Within r²SCAN, V in Pm-3n is found to have a cell volume V of 108.2 Å³, a number of atoms in the cell of 8 and a volume per atom of 13.52 Å³.

Within r²SCAN, Sc3IrRhSn in I4/mmm is found to have a volume of the unit cell of 451.0 Å³, a number of formula units Z of 4 and a volume per atom of 18.79 Å³.

Ag5 As1 Cl2 S4 in Amm2 was studied in r2SCAN+rVV10, where its unit cell volume (Z = 2) equals 518.6 Å³.

Al4 Cu2 Ni1 in I4/mmm was studied in r²SCAN, where its volume of the unit cell equals 193.2 Å³ and its number of atoms in the cell equals 14.

As1 P7 Ta4 in P1 was studied in GAM, where its volume of the conventional unit cell equals 182.4 Å³, its number of formula units Z equals 1 and its volume per atom equals 15.20 Å³.

Ni2 O4 Zr1 in P4/mmm was studied in r2SCAN+U, where its cell volume (Z = 1) equals 75.18 Å³.

Ni2Pd9AgTe2 in P4/mmm was studied in r²SCAN, where its conventional cell volume equals 231.6 Å³ and its number of formula units Z equals 1.

Within r²SCAN, Y4PdCu2Zn in R-3m is found to have a unit-cell volume (hexagonal axes, 24 atoms) of 514.1 Å³.